First-principles data

BiBr3 (space group C2/m) | r2SCAN+D4 | mass per unit volume 5.14 g/cm^3 | decomposition energy (negative if stable) -320 meV atom⁻¹ [measured: BiBr3 (P21/c): density = 5720 kg/m³ (298 K)]
YNiBeSi (space group No. 63) | PBEsol | mass per unit volume 5.14 g/cm^3 | electronic density of states at the Fermi level N(E_F) 0.50 per eV per atom
YThSb2Te2 (space group P4mm) | r2SCAN+rVV10 | mass per unit volume 7.83 g/cm^3 | decomposition energy (negative if stable) -25 meV atom⁻¹ | atomization energy per atom 4.85 eV/atom | electronic density of states at the Fermi level N(E_F) 0.21 per eV per atom
Ba3Cu6O8Br2 (space group P4/mmm) | r2SCAN+rVV10 | mass per unit volume 5.16 g/cm^3 | decomposition energy (negative if stable) 42 meV atom⁻¹ | atomization energy per atom 4.51 eV/atom | electronic density of states at the Fermi level N(E_F) 0.15 per eV per atom
Li2NdTe2 (space group No. 164) | r²SCAN | mass per unit volume 5.17 g/cm^3 | decomposition energy (negative if stable) 53 meV atom⁻¹ | electronic density of states at the Fermi level N(E_F) 0.37 per eV per atom
Sc3OsCl3 (space group No. 11) | r²SCAN | mass per unit volume 4.50 g/cm^3 | decomposition energy (negative if stable) 62 meV atom⁻¹ | atomization energy per atom 5.03 eV/atom | electronic density of states at the Fermi level N(E_F) 0.32 per eV per atom
ThUIr2Ge4 (space group Immm) | PBE | mass per unit volume 11.99 g/cm^3 | decomposition energy (negative if stable) 29 meV atom⁻¹ | atomization energy per atom 5.88 eV/atom | electronic density of states at the Fermi level N(E_F) 0.55 per eV per atom
NbBeGe (space group No. 194) | r²SCAN | mass per unit volume 7.09 g/cm^3 | atomization energy per atom 4.96 eV/atom | electronic density of states at the Fermi level N(E_F) 0.371 per eV per atom
Rb2TlF3 (space group No. 139) | r2SCAN+rVV10 | mass per unit volume 5.57 g/cm^3 | atomization energy per atom 3.67 eV/atom
Fe2NiPd (space group No. 139) | r²SCAN | mass per unit volume 9.22 g/cm^3 | decomposition energy (negative if stable) 30 meV atom⁻¹ | atomization energy per atom 4.61 eV/atom | electronic density of states at the Fermi level N(E_F) 0.62 per eV per atom
Si5H4 (space group No. 44) | r²SCAN | mass per unit volume 1.70 g/cm^3 | decomposition energy (negative if stable) 85 meV atom⁻¹ | atomization energy per atom 3.55 eV/atom
CsAg2PS4 (space group I222) | r2SCAN+rVV10 | mass per unit volume 4.19 g/cm^3 | decomposition energy (negative if stable) 14 meV atom⁻¹ | atomization energy per atom 3.44 eV/atom
YRhSn (space group No. 189) | r²SCAN | mass per unit volume 8.21 g/cm^3 | decomposition energy (negative if stable) -52 meV atom⁻¹ | atomization energy per atom 5.23 eV/atom | electronic density of states at the Fermi level N(E_F) 0.59 per eV per atom
LiCdAsS3 (space group No. 9) | r²SCAN | mass per unit volume 3.67 g/cm^3 | decomposition energy (negative if stable) 17 meV atom⁻¹ | atomization energy per atom 3.12 eV/atom
KAuS5 (space group No. 72) | r2SCAN+rVV10 | mass per unit volume 3.87 g/cm^3 | decomposition energy (negative if stable) 0 meV atom⁻¹ | atomization energy per atom 3.28 eV/atom
IrTa3S6 (space group No. 193), non-spin-polarized | r²SCAN | mass per unit volume 8.93 g/cm^3 | atomization energy per atom 5.94 eV/atom | electronic density of states at the Fermi level N(E_F) 0.293 per eV per atom
Li3Fe5S8 (space group No. 81) | r²SCAN | mass per unit volume 2.97 g/cm^3 | atomization energy per atom 4.07 eV/atom
CaTiNi2Sb2 (space group No. 115) | PBE | mass per unit volume 6.37 g/cm^3 | decomposition energy (negative if stable) -11 meV atom⁻¹ | atomization energy per atom 4.30 eV/atom
Cr3CoPt4 (space group No. 123) | PBE | mass per unit volume 14.72 g/cm^3 | decomposition energy (negative if stable) 40 meV atom⁻¹ | atomization energy per atom 5.18 eV/atom | electronic density of states at the Fermi level N(E_F) 0.76 per eV per atom
sodium bismuthate (space group No. 12) | r2SCAN+rVV10 | mass per unit volume 6.28 g/cm^3 | decomposition energy (negative if stable) 46 meV atom⁻¹ | atomization energy per atom 3.72 eV/atom [measured: NaBiO3 (R-3): density = 6.5 g/cm³ (given as relative density)]
Sc2Ti2O7 (space group C2/m) | r²SCAN | mass per unit volume 3.66 g/cm^3 | atomization energy per atom 6.93 eV/atom
Ti3MoC4 (space group No. 166) | r²SCAN | mass per unit volume 5.88 g/cm^3 | atomization energy per atom 7.02 eV/atom | electronic density of states at the Fermi level N(E_F) 0.24 per eV per atom
NiSiP (space group No. 14) | r²SCAN | mass per unit volume 4.86 g/cm^3 | decomposition energy (negative if stable) 77 meV atom⁻¹ | atomization energy per atom 4.56 eV/atom | electronic density of states at the Fermi level N(E_F) 0.10 per eV per atom
BaMgNi4P4 (space group No. 123) | r²SCAN | mass per unit volume 5.51 g/cm^3 | atomization energy per atom 4.32 eV/atom | electronic density of states at the Fermi level N(E_F) 0.568 per eV per atom